CuPtTa (P-6m2); DFT (r2SCAN); Re(ε) at 633 nm 9.3; Im(ε) at 633 nm 17
GaAu₆Ag (Amm2); DFT (r2SCAN); Re(ε) at 633 nm -16; Im(ε) at 633 nm 9.0
NiYSi₃ (Cmmm); DFT (r2SCAN); Re(ε) at 633 nm 7.6; Im(ε) at 633 nm 21
Ti4ON (I41md); DFT (r2SCAN); Re(ε) at 633 nm 2.8; Im(ε) at 633 nm 21